We ran r2SCAN on CoMg2Si2 [#12] and found that its field gradient Vzz (Co) is -5.17 ×10²¹ V/m², its field gradient's asymmetry (Co) is 0.26, its quadrupole coupling size (Co) is 52.5 MHz and its highest NQR line (Co) is 11.2 MHz.
We ran r2SCAN on Sc3NiCu2Al3 [P-62m] and found that its field gradient Vzz (Sc) is 0.83 ×10²¹ V/m², its field gradient's asymmetry (Sc) is 0.90, its quadrupole coupling size (Sc) is 4.42 MHz, its highest NQR line (Sc) is 0.865 MHz, its field gradient Vzz (Ni) is 3.27 ×10²¹ V/m² and its field gradient's asymmetry (Ni) is 0.00.